First-principles data

La4PTe3 (I4/mmm, #139) was studied in r²SCAN+rVV10, where its intraband plasma frequency equals 4.08 eV, its v_F,rms equals 6.54 ×10⁵ m/s, its electrical resistivity times electron MFP equals 19.9 ×10⁻¹⁶ Ω m², its minimum plasma energy ħω_p equals 3.01 eV, its Drude plasma energy (maximum over directions) equals 4.52 eV and its product of bulk resistivity and mean free path (ρ_0λ) along the optimal axis equals 16.5 ×10⁻¹⁶ Ω m². MnZrS4 (P2/m) was studied in r²SCAN+rVV10, where its bulk modulus K equals 37 GPa. Within r²SCAN+U+rVV10, Cu7V6O19 (P-1, #2) is found to have a shear modulus μ of 33 GPa and an E of 91 GPa. Within r²SCAN+rVV10 with HSE06 band edges, a cadmium antisite on the tellurium site (Cd_Te) in MgCdTe2 (P3m1, #156) (site 1a at 0 0 0.63) is found to have a zero-phonon transition energy for hole capture by the q = +1 defect of 1.15 eV, a d_FC (hole capture, initial charge state +1) of 0.39 eV, an average phonon energy for hole capture in charge state +1 of 12 meV, a classical barrier ΔE_b for non-radiative hole capture in the +1 charge state of 0.36 eV, a PL peak position for radiative hole capture by the +1 charge state of 0.75 eV and a free-to-bound emission linewidth at 300 K (hole capture in charge state +1) of 0.34 eV. Within r²SCAN, HfPt8Cu2 (C2/m, #12) is found to have a density of states at the Fermi energy of 0.73 per eV per atom. Within r²SCAN+rVV10, Rb2PmSmTe4 (P2/m, #10) (remark: 4f levels left out) is found to have a ΔE_hull of 0.0 meV per atom, a crystal density of 5.31 g/cm^3 and a formation enthalpy with spin-orbit coupling of -1.656 eV/atom. Within r²SCAN, NaGaNpO5 (C2/c, #15) is found to have a ΔE_hull of 67 meV per atom, a cohesive energy of the solid of 5.35 eV/atom, a crystal density of 5.96 g/cm^3 and a formation enthalpy with spin-orbit coupling of -2.576 eV/atom. Cs2KV2F7 (I4/mmm) was studied in HSE06, where its size of the largest magnetic moment inside any vanadium atomic sphere equals 2.26 μB. Cu2InGaTe4 (I-42m, #121) was studied in PET-OMat-S (machine-learned potential), where its c44 equals 28.85 GPa, its Poisson's ratio ν_H in the Hill approximation equals 0.306, its polycrystalline P-wave velocity equals 3.543 km s⁻¹, its aggregate shear-wave velocity V_S equals 1.872 km s⁻¹ and its Θ_D (elastic) equals 201.4 K. Ag2MnSnS4 (Pmn2_1, #31) (at 300 K) was studied in r²SCAN, where its phonon frequency below which 50% of the heat is carried for a grain size of 100 nm equals 33 cm^-1 and its phonon frequency below which 90% of the heat is carried for a grain size of 100 nm equals 129 cm^-1. Holes in BiSb3Te6 (Cm, #8) was studied in HSE06 + SOC, where its thermopower S with 1e+18 carriers/cm³ at 900 K equals 36 uV/K, its thermopower S with 1e+19 carriers/cm³ at 900 K equals 76 uV/K, its thermopower S with 1e+20 carriers/cm³ at 900 K equals 187 uV/K and its thermopower S with 1e+21 carriers/cm³ at 900 K equals 67 uV/K. CsPbSiO3F (P-6m2, #187) (on the lattice of CsPbCO3F) was studied in HSE06, where its calculated bandgap energy equals 4.40 eV. Within r²SCAN, Cu2GaAlS4 (I-42m, #121) is found to have a B/G of 2.32, a longitudinal wave velocity of 5.92 km s⁻¹, a v_t of 3.10 km s⁻¹, an average acoustic velocity of 3.47 km s⁻¹, a Debye characteristic temperature of 391 K and a lower limit of lattice thermal conductivity of 0.97 W/(m K). Ti4AlSnN2 (P-6m2, #187) was studied in r²SCAN, where its principal component of the electric field gradient at the aluminum site equals -4.24 ×10²¹ V/m², its Al quadrupolar asymmetry parameter η_Q equals 0.00, its absolute value of the nuclear quadrupole coupling constant of aluminum equals 15.0 MHz, its max. NQR freq. (Al) equals 4.51 MHz, its principal component of the electric field gradient at the tin site equals -25.8 ×10²¹ V/m² and its Sn quadrupolar asymmetry parameter η_Q equals 0.00. ZnPdV2O6 (Cm, #8) was studied in r²SCAN+U (remark: the magnetic order is undecided), where its highest magnetic moment on any atom equals 0.63 μB, its μ_0M equals 0.03 T, its unsigned degree of spin polarisation at E_F equals 30 % and its ferromagnetic stabilization energy relative to the lowest competing magnetic order equals 0.0 meV per magnetic atom. Within r²SCAN, Rh3Al5 (Cmmm) is found to have a Re(ε) at 633 nm of 4.7 and an imaginary part of the dielectric function at 633 nm of 14. LiPd2Sn (Fm-3m, #225) was studied in r²SCAN, where its shear modulus μ equals 27.3 GPa, its E equals 76.2 GPa, its Poisson's ratio σ equals 0.39, its crystal density equals 9.02 g/cm^3, its bulk modulus −V(∂P/∂V) equals 120 GPa and its A^U equals 6.6. Within r²SCAN+rVV10, the (11-20) surface plane of LiZnIn3Bi4 (P3m1, #156) is found to have a work function of 4.16 eV. Holes in BaCa2MgSi2O8 (P-3m1, #164) was studied in r²SCAN + SOC, where its thermopower S with 1e+18 carriers/cm³ at 300 K equals 654 uV/K, its thermopower S with 1e+19 carriers/cm³ at 300 K equals 457 uV/K, its thermopower S with 1e+20 carriers/cm³ at 300 K equals 264 uV/K and its thermopower S with 1e+21 carriers/cm³ at 300 K equals 123 uV/K. Within r²SCAN, the (110) surface of B2 MgAg (Pm-3m) (ending in MgAg over MgAg) is found to have a surface energy of 0.95 J/m2. Sr2SmCu2NbO8 (I4/mcm, #140) was studied in r²SCAN+U, where its Cu–O nearest-neighbor distance equals 1.94 Å, its Nb–O nearest-neighbor distance equals 1.95 Å, its Sm–O nearest-neighbor distance equals 2.43 Å and its Sr–O nearest-neighbor distance equals 2.73 Å. Within r²SCAN+rVV10 with HSE06 band edges, the Ba2PdF6(100)/orthorhombic barium titanate (100) interface is found to have a valence band offset E_v(Ba2PdF6) − E_v(BaTiO3) of 0.35 eV and a conduction band offset E_c(Ba2PdF6) − E_c(BaTiO3) of 0.86 eV. WRu2Cu (Pmmm, #47) was studied in PET-MAD-S 1.6 (machine-learned potential), where its lowest ω_opt(Γ) (< 0 if imaginary) equals 66.27 cm^-1. Within PBEsol, Cu2ZnPbS2Se2 (Fmm2) is found to have a Θ_D (elastic) of 230.3 K.